Calculated properties

Task: estimate the r2SCAN+rVV10 result for SO3 (space group Ama2).
Answer: energy above hull 34 meV/atom, cohesive energy 4.04 eV/atom and density 2.65 g/cm³
In experiments on SO3 (gamma, Pna21), the density is 2290 kg/m³ (263 K). In experiments on SO3 (phase not stated), the cohesive energy is 1480.8 kJ/mol (enthalpy of atomisation at 298 K).

Task: estimate the r2SCAN+rVV10 result for C13H22SSi2 (space group P-1).
Answer: energy above hull 195 meV/atom, cohesive energy 4.37 eV/atom and density 1.14 g/cm³

Q: What does r2SCAN+U give for FrMgFeF6 (space group Imma)?
A: The energy above hull is 0.0 meV/atom, the density is 4.93 g/cm³ and the formation energy with spin-orbit coupling is -3.186 eV/atom.

Task: estimate the DFT-r2SCAN result for Zr2Ni2AlBi (space group I-42d).
Answer: energy above hull 0.0 meV/atom, cohesive energy 5.03 eV/atom, density 7.88 g/cm³ and formation energy with spin-orbit coupling -0.582 eV/atom

Q: What does r2SCAN+rVV10 give for PbSnCl4 (space group P21/c)?
A: The energy above hull is 56 meV/atom, the cohesive energy is 3.25 eV/atom, the density is 4.51 g/cm³ and the formation energy with spin-orbit coupling is -1.227 eV/atom.

Q: What does DFT-r2SCAN give for PbUO4 (space group C2/c)?
A: The energy above hull is 0.0 meV/atom, the cohesive energy is 5.95 eV/atom, the density is 8.71 g/cm³ and the formation energy with spin-orbit coupling is -2.659 eV/atom.

Q: What does DFT-r2SCAN give for Fr2RbScF6 (space group Fm-3m)?
A: The energy above hull is 0.0 meV/atom, the density is 5.45 g/cm³ and the formation energy with spin-orbit coupling is -3.541 eV/atom.

Q: What does DFT-r2SCAN give for Ag2TcF7 (space group C2/c)?
A: The energy above hull is 9 meV/atom, the cohesive energy is 3.70 eV/atom and the density is 5.36 g/cm³.

Task: estimate the r2SCAN+rVV10 result for FrCuS3 (space group C2/c).
Answer: energy above hull 43 meV/atom, density 5.06 g/cm³ and formation energy with spin-orbit coupling -0.582 eV/atom

Task: estimate the DFT-r2SCAN result for Y2MgRhO6 (space group R3).
Answer: energy above hull 84 meV/atom, cohesive energy 6.00 eV/atom and density 5.66 g/cm³

Q: What does r2SCAN+rVV10 give for Ca6Te5 (space group C2/m)?
A: The energy above hull is 68 meV/atom, the cohesive energy is 4.03 eV/atom, the density is 3.93 g/cm³ and the formation energy with spin-orbit coupling is -1.675 eV/atom.

Q: What does r2SCAN+U give for SrMnNpO5 (space group P-1)?
A: The energy above hull is 85 meV/atom and the density is 6.28 g/cm³.

Q: What does r2SCAN+rVV10 give for KBaYBr6 (space group P-31c)?
A: The energy above hull is 62 meV/atom, the cohesive energy is 4.02 eV/atom and the density is 3.59 g/cm³.

Task: estimate the r2SCAN+rVV10 result for C9H9NO2 (space group P-1).
Answer: energy above hull 154 meV/atom, cohesive energy 5.06 eV/atom and density 1.48 g/cm³

Task: estimate the DFT-r2SCAN result for LiNpNSe (space group R-3m).
Answer: energy above hull 37 meV/atom, cohesive energy 4.93 eV/atom, density 8.05 g/cm³ and formation energy with spin-orbit coupling -1.623 eV/atom

Q: What does r2SCAN+rVV10 give for PaI4 (space group C2/c)?
A: The energy above hull is 14 meV/atom, the cohesive energy is 3.64 eV/atom, the density is 5.45 g/cm³ and the formation energy with spin-orbit coupling is -1.095 eV/atom.

Q: What does DFT-r2SCAN give for EuI3O9 (space group P21/c)?
A: The energy above hull is 0.0 meV/atom, the cohesive energy is 3.34 eV/atom, the density is 5.70 g/cm³ and the formation energy with spin-orbit coupling is -0.910 eV/atom.
As measured, EuI3O9 (phase not stated) has a density of 5.65 g/cm³ (calculated X-ray density) and a formation enthalpy of -308.4 kcal/mol (298 K).

Task: estimate the DFT-r2SCAN result for TlIn2F4 (space group P1).
Answer: energy above hull 63 meV/atom, cohesive energy 3.62 eV/atom, density 6.40 g/cm³ and formation energy with spin-orbit coupling -2.102 eV/atom

Q: What does r2SCAN+rVV10 give for CaPbZnCl6 (space group P-31c)?
A: The energy above hull is 49 meV/atom, the cohesive energy is 3.50 eV/atom, the density is 3.69 g/cm³ and the formation energy with spin-orbit coupling is -1.813 eV/atom.

Q: What does r2SCAN+rVV10 give for PbAcCuS3 (space group P21/m)?
A: The energy above hull is 52 meV/atom, the cohesive energy is 4.70 eV/atom, the density is 6.59 g/cm³ and the formation energy with spin-orbit coupling is -1.272 eV/atom.

Task: estimate the r2SCAN+rVV10 result for C10H8CuN10 (space group P21/c).
Answer: energy above hull 262 meV/atom, cohesive energy 5.00 eV/atom and density 1.74 g/cm³

Q: What does r2SCAN+U give for Mg3Fe3(PO4)4 (space group P1)?
A: The energy above hull is 7 meV/atom and the density is 3.17 g/cm³.

Q: What does DFT-r2SCAN give for RbCoZrS3 (space group P21/m)?
A: The energy above hull is 0.0 meV/atom, the cohesive energy is 4.78 eV/atom and the density is 3.90 g/cm³.

Q: What does r2SCAN+rVV10 give for LiAg2SbSe4 (space group I-4)?
A: The energy above hull is 41 meV/atom, the cohesive energy is 3.07 eV/atom, the density is 5.24 g/cm³ and the formation energy with spin-orbit coupling is -0.369 eV/atom.

Q: What does r2SCAN+rVV10 give for Cs3Bi2PuS6 (space group C2/m)?
A: The energy above hull is 0.0 meV/atom, the cohesive energy is 3.75 eV/atom, the density is 5.74 g/cm³ and the formation energy with spin-orbit coupling is -1.212 eV/atom.

Q: What does r2SCAN+U give for Cs2KMnF6 (space group I4/mmm)?
A: The energy above hull is 0.0 meV/atom and the density is 4.26 g/cm³.
Measurements on it find a density of 4.24 g/cm³ (powder, pycnometry).

Task: estimate the DFT-r2SCAN result for KBa4(BO3)3 (space group Ama2).
Answer: energy above hull 0.0 meV/atom, cohesive energy 6.05 eV/atom and density 4.75 g/cm³

Q: What does DFT-r2SCAN give for NaScV2O7 (space group C2)?
A: The energy above hull is 0.0 meV/atom, the cohesive energy is 5.98 eV/atom and the density is 3.14 g/cm³.

Q: What does r2SCAN+rVV10 give for WOTe7Cl5 (space group Pcca)?
A: The energy above hull is 8 meV/atom, the cohesive energy is 3.21 eV/atom, the density is 5.11 g/cm³ and the formation energy with spin-orbit coupling is -0.680 eV/atom.

Q: What does r2SCAN+rVV10 give for TlCaScCl6 (space group P-31c)?
A: The energy above hull is 22 meV/atom, the cohesive energy is 4.17 eV/atom, the density is 3.13 g/cm³ and the formation energy with spin-orbit coupling is -2.296 eV/atom.

Task: estimate the r2SCAN+U result for MnCrSb2O8 (space group Cmmm).
Answer: energy above hull 18 meV/atom, density 6.00 g/cm³ and formation energy with spin-orbit coupling -1.888 eV/atom

Task: estimate the DFT-r2SCAN result for YAuSe2 (space group P-421m).
Answer: energy above hull 93 meV/atom, cohesive energy 4.46 eV/atom, density 7.64 g/cm³ and formation energy with spin-orbit coupling -1.305 eV/atom